Computed values

monoclinic Y5TeSe4 in C2/m; r2SCAN+rVV10; bulk modulus 82 GPa
orthorhombic KAgPu2S4 in Cmcm; r2SCAN meta-GGA; energy above hull 6 meV/atom; cohesive energy 4.45 eV/atom; density 6.28 g/cm³; formation energy with spin-orbit coupling -1.675 eV/atom